DFT results

Task: estimate the r2SCAN+rVV10 result for monoclinic C13H9BrF3N in P21/m, monoclinic.
Answer: energy above the ground-state hull 244 meV per atom, cohesion energy 5.11 eV/atom and density ρ 1.94 g/cm^3

Task: estimate the r2SCAN meta-GGA result for orthorhombic Au5Pd5Sr2 in Pmmm, orthorhombic.
Answer: computed band gap Eg 0.0 eV

Task: estimate the r2SCAN+rVV10 result for amorphous C65B18N17 at 2.546 g/cm³ (remark: a learned potential made the glass).
Answer: specific heat capacity in the harmonic approximation at 100 K 0.124 J/(g K), specific heat capacity in the harmonic approximation at 150 K 0.275 J/(g K), specific heat capacity in the harmonic approximation at 200 K 0.446 J/(g K), specific heat capacity in the harmonic approximation at 250 K 0.618 J/(g K), specific heat capacity in the harmonic approximation at 300 K 0.781 J/(g K) and specific heat capacity in the harmonic approximation at 400 K 1.07 J/(g K)

Q: What does r2SCAN with HSE06 band edges give for antisite vanadium on the Sc sublattice in orthorhombic VScO4 in Cmcm, orthorhombic (in the growth regime where the defect forms most readily) (remark: further charges may be stable)?
A: The formation energy with the Fermi level at midgap is -0.04 eV.

Task: estimate the GGA-PBEsol result for orthorhombic ZrTe in Pnma, orthorhombic (same cell size and shape as TiTe).
Answer: minimum optical phonon frequency ω_min at the Γ point (imaginary modes negative) 73.38 cm^-1

Q: What does r2SCAN meta-GGA give for Sc2TaC2 in C2/c (-2% biaxial strain in the (001) plane)?
A: The mean atomic volume is 14 Å3/atom.

Task: estimate the r2SCAN+U result for Ba3Cr2SbO9 in Ama2.
Answer: average spin moment ms per Cr site including the moments it induces 2.5 Bohr magnetons

Task: estimate the r2SCAN+U+rVV10 result for orthorhombic NH4MnPO4·H2O in Pmn21, orthorhombic.
Answer: average partial charge on nitrogen by Bader partitioning -1.21 e, average partial charge on hydrogen by Bader partitioning 0.55 e, average partial charge on manganese by Bader partitioning 1.59 e, average partial charge on phosphorus by Bader partitioning 3.86 e and average partial charge on oxygen by Bader partitioning -1.50 e

Task: estimate the HSE06 hybrid DFT result for orthorhombic Al2InP3 in Imm2, orthorhombic (biaxially strained by +2.4% in the (001) plane, cell otherwise fixed).
Answer: computed band gap Eg 2.3 eV

Task: estimate the r2SCAN meta-GGA result for tetragonal Al3Ga4ZnSr2 in P-4m2, tetragonal.
Answer: nearest-neighbour Ga–Al distance 2.56 Å, nearest-neighbour Zn–Ga distance 2.63 Å and nearest-neighbour Sr–Ga distance 3.34 Å

Task: estimate the PET-MAD-S 1.6 (machine-learned potential) result for MgCuS2 in P3m1.
Answer: elastic tensor component C44 13.99 GPa and Poisson's ratio from the Hill-averaged bulk and shear moduli 0.374

Task: estimate the r2SCAN meta-GGA result for trigonal Sm2O2Se in P-3m1, trigonal.
Answer: electron effective mass 0.63 m_e

Q: What does B3LYP give for CuMnO2 in C2/m?
A: The computed band gap Eg is 2.5 eV.

Q: What does r2SCAN+rVV10 with HSE06 band edges give for Mo0.5W0.5Te2 on HfNBr?
A: The Ec(Mo0.5W0.5Te2) - Ec(HfNBr) is 0.454 eV.

Task: estimate the r2SCAN meta-GGA result for Ca4Rh8P7 in P21/m.
Answer: nearest-neighbour Rh–P distance 2.26 Å and nearest-neighbour Ca–P distance 2.74 Å

Q: What does r2SCAN+rVV10 give for BaSeF in C2/m?
A: The elastic shear modulus is 23.3 GPa, the Young's modulus E is 60.1 GPa, the Poisson's ratio σ is 0.29, the density ρ is 5.40 g/cm^3, the modulus of hydrostatic compression is 46.3 GPa and the elastic anisotropy index Aᵁ is 0.66.

Task: estimate the HSE06+SOC result for PbSn3Te4 in Cmmm.
Answer: intrinsic c-axis conductivity normalised by the relaxation time τ at 300 K 0.79 ×10¹⁸ per Ω m s, intrinsic c-axis conductivity normalised by the relaxation time τ at 600 K 2.5 ×10¹⁸ per Ω m s and intrinsic c-axis conductivity normalised by the relaxation time τ at 900 K 5.6 ×10¹⁸ per Ω m s

Task: estimate the r2SCAN meta-GGA result for hexagonal Ru7Co in P-6m2, hexagonal.
Answer: ∂Pa/∂T at constant strain at 300 K 6.1 MPa/K, thermal pressure slope ∂Pth/∂T along b at 300 K 6.1 MPa/K and thermal pressure slope ∂Pth/∂T along c at 300 K 7.8 MPa/K

Q: What does r2SCAN+rVV10 give for SnNb2O6(100)/Ca3Ti2O7(110)?
A: The interfacial work of separation is 0.652 J/m2, the closest atomic contact across the interface is 2.17 Å and the interface dipole is 0.533 eV.

Task: estimate the r2SCAN+rVV10 result for monoclinic Tl2K2P2S6 in C2/m, monoclinic.
Answer: mh* along b 0.88 m_e, hole effective mass at 3 degrees from the crystallographic a direction 1.0 m_e and hole effective mass at 3° from the c* axis 3.2 m_e

Task: estimate the r2SCAN+rVV10 result for trigonal NiN8H12O6 in P-3c1, trigonal.
Answer: main component Vzz of the EFG tensor at Ni 0.50 ×10²¹ V/m², asymmetry parameter η of the Ni EFG tensor 0.00, Ni quadrupolar coupling magnitude 1.94 MHz, highest NQR transition frequency for Ni 0.971 MHz, main component Vzz of the EFG tensor at O 21.5 ×10²¹ V/m² and asymmetry parameter η of the O EFG tensor 0.84

Task: estimate the r2SCAN meta-GGA result for triclinic CrLa6Ge2S14 in P1, triclinic (absolute temperature 600 K).
Answer: median free path of the heat carriers 23 nm, median vg (heat carriers) 2.6 km/s and median relaxation time τ of the heat carriers 7.5 ps

Q: What does r2SCAN meta-GGA give for orthorhombic V5Ge in Cmmm, orthorhombic?
A: The resistivity–mean free path product along the worst axis is 14.6 ×10⁻¹⁶ Ω m².

Task: estimate the r2SCAN+rVV10 result for orthorhombic CrCl2F in Immm, orthorhombic.
Answer: net spin moment 0.0 Bohr magnetons per atom